When Sr2BiI (R-3m) is calculated with MACE-MPA-0 (machine-learned potential), the unit cell volume (hexagonal axes) is 497.4 Å³ and the number of atoms in the cell is 12.